We ran DFT-r2SCAN on Rb₃Ta₃O₆(BO₃)₂ (P6̄2m) and found that its in-plane electron effective mass m*ab is 0.86 m_0 and its me* along c is 0.39 m_0.
We ran TM on La₂MgCd (P4/mmm) and found that its electronic DOS in a window of about ±0.2 eV centered on the Fermi energy is 1.104 states/eV per atom and its mean magnitude of the group velocity on the Fermi surface is 2.871 10⁵ m/s.
We ran DFT-r2SCAN on Zr₅GeSb₃ (P6₃/mcm) and found that its interband imaginary permittivity ε″ at 3 eV is 14 and its interband imaginary permittivity ε″ at 5 eV is 12.
We ran DFT-r2SCAN on AlGaGeO₅ (Cmc2₁) and found that its volume is 10.3 Å^3/atom.
We ran DFT-PBEsol on Mo₄GaGeC₂ (P6̄m2) and found that its electronic DOS in a window of about ±0.2 eV centered on the Fermi energy is 0.532 states/eV per atom.
We ran DFT-r2SCAN on FeCo₂Pt (I4/mmm) and found that its iron 3d density of states at the Fermi energy per eV per iron atom is 0.42, its cobalt 3d density of states at the Fermi energy per eV per cobalt atom is 0.86 and its platinum 5d density of states at the Fermi energy per eV per platinum atom is 0.32.
We ran r²SCAN with HSE06 band edges on Sc on Mg's site in beta-Mg2P2O7 (C2/m) (in the growth that favours it most) and found that its formation energy at the VBM for charge state +1 is -3.05 eV and its formation energy at the VBM for charge state 0 is 2.91 eV.
We ran DFT-r2SCAN on a neutral Zr vacancy in Zr3O (R-3c) (Zr-rich) and found that its defect formation energy without geometry optimisation is 3.33 eV and its change in net magnetisation is 0.0 Bohr magnetons.
When the Ta₃Lu–amorphous HfO₂ interface is calculated with r²SCAN with HSE06 band edges (remark: a learned potential made the glass; doubtful), the EF − Ev at the interface is 4.441 eV.
We ran r²SCAN+rVV10 on CuGaTe₂ (110) deposited on Li₂CN₂ (101) and found that its work of interfacial separation is 0.30 J/m2, its shortest distance across the interface is 2.00 Å and its interface dipole potential is 1.04 eV.
We ran r²SCAN+rVV10 on Bi3TeSe6 (P21/m) and found that its Vzz(Te) is -54.9 ×10²¹ V/m² and its EFG asymmetry (Te) is 0.15.
When CuCdGaS₃ (Cm) is calculated with DFT-HSE06, the theoretical bandgap energy is 1.41 eV.